Calculated properties

Rh (100)/monolayer MoSe2 junction by r2SCAN+rVV10 → rigid work of separation 1.50 J/m2, monolayer–substrate separation 2.30 Å, work function Φ of the contact 5.20 eV, E_vac(with sheet) − E_vac(without sheet) -0.553 eV
Pt3Sn (111)/monolayer InSe junction by r2SCAN+rVV10 → rigid work of separation 0.577 J/m2, monolayer–substrate separation 2.849 Å, work function Φ of the contact 5.099 eV, E_vac(with sheet) − E_vac(without sheet) -0.362 eV
W (100)/monolayer GeS junction by r2SCAN+rVV10 (remark: the sheet didn't stay whole) → rigid work of separation 5.217 J/m2, monolayer–substrate separation 1.631 Å, work function Φ of the contact 4.225 eV, E_vac(with sheet) − E_vac(without sheet) 0.135 eV
monolayer WS2 on Zr(10-10) by r2SCAN+rVV10 → rigid work of separation 1.829 J/m2, monolayer–substrate separation 2.088 Å, work function Φ of the contact 3.975 eV, E_vac(with sheet) − E_vac(without sheet) 0.517 eV
monolayer PdSe2 on TiS2 by r2SCAN+rVV10 → rigid work of separation 0.294 J/m2, monolayer–substrate separation 3.01 Å, work function Φ of the contact 5.94 eV, E_vac(with sheet) − E_vac(without sheet) -0.425 eV
HfTe2/monolayer Bi2Te3 junction by r2SCAN+rVV10 → rigid work of separation 0.246 J/m2, monolayer–substrate separation 3.60 Å, work function Φ of the contact 4.793 eV, E_vac(with sheet) − E_vac(without sheet) -0.031 eV
Mo (110)/monolayer InSe junction by r2SCAN+rVV10 (remark: the sheet didn't stay whole) → rigid work of separation 4.39 J/m2, monolayer–substrate separation 1.96 Å, work function Φ of the contact 4.70 eV, E_vac(with sheet) − E_vac(without sheet) 0.583 eV
Zn (0001)/monolayer GeS junction by r2SCAN+rVV10 → rigid work of separation 0.525 J/m2, monolayer–substrate separation 2.884 Å, work function Φ of the contact 4.356 eV, E_vac(with sheet) − E_vac(without sheet) -0.146 eV
PdTe2/monolayer PdSe2 junction by r2SCAN+rVV10 → rigid work of separation 0.319 J/m2, monolayer–substrate separation 3.069 Å, work function Φ of the contact 4.797 eV, E_vac(with sheet) − E_vac(without sheet) -0.021 eV
NiSi2 (111)/monolayer WSSe (S side down) junction by r2SCAN+rVV10 → rigid work of separation 0.360 J/m2, monolayer–substrate separation 3.13 Å, work function Φ of the contact 4.548 eV, E_vac(with sheet) − E_vac(without sheet) -0.732 eV
Mo (111)/monolayer PtS2 junction by r2SCAN+rVV10 (remark: the sheet didn't stay whole) → rigid work of separation 3.63 J/m2, monolayer–substrate separation 1.63 Å, work function Φ of the contact 4.03 eV, E_vac(with sheet) − E_vac(without sheet) 1.52 eV
ZrSiTe/monolayer MoTe2 junction by r2SCAN+rVV10 → rigid work of separation 0.292 J/m2, monolayer–substrate separation 3.744 Å, work function Φ of the contact 4.914 eV, E_vac(with sheet) − E_vac(without sheet) -0.039 eV
NiTe2/monolayer ZrS2 junction by r2SCAN+rVV10 → rigid work of separation 0.295 J/m2, monolayer–substrate separation 3.305 Å, work function Φ of the contact 4.648 eV, E_vac(with sheet) − E_vac(without sheet) 0.684 eV
IrO2 (110)/monolayer Bi2Te3 junction by r2SCAN+rVV10 (remark: the sheet didn't stay whole) → rigid work of separation 1.379 J/m2, monolayer–substrate separation 1.738 Å, work function Φ of the contact 6.006 eV, E_vac(with sheet) − E_vac(without sheet) -1.143 eV
Pd (110)/monolayer MoS2 junction by r2SCAN+rVV10 → rigid work of separation 1.64 J/m2, monolayer–substrate separation 2.15 Å, work function Φ of the contact 4.80 eV
monolayer BiOCl on Pb(111) by r2SCAN+rVV10 → rigid work of separation 0.294 J/m2, monolayer–substrate separation 3.34 Å, work function Φ of the contact 3.80 eV, E_vac(with sheet) − E_vac(without sheet) 0.525 eV
monolayer PtS2 on Pd(111) by r2SCAN+rVV10 → rigid work of separation 1.73 J/m2, monolayer–substrate separation 2.12 Å, work function Φ of the contact 5.39 eV, E_vac(with sheet) − E_vac(without sheet) 0.0453 eV
PtTe2/monolayer h-BN junction by r2SCAN+rVV10 → rigid work of separation 0.250 J/m2, monolayer–substrate separation 3.62 Å, work function Φ of the contact 4.380 eV, E_vac(with sheet) − E_vac(without sheet) -0.221 eV
monolayer MoTe2 on Cu(110) by r2SCAN+rVV10 → rigid work of separation 1.03 J/m2, monolayer–substrate separation 2.42 Å, work function Φ of the contact 4.47 eV, E_vac(with sheet) − E_vac(without sheet) -0.302 eV
Pt (111)/monolayer PbI2 junction by r2SCAN+rVV10 → rigid work of separation 0.559 J/m2, monolayer–substrate separation 2.815 Å, work function Φ of the contact 5.832 eV, E_vac(with sheet) − E_vac(without sheet) -1.175 eV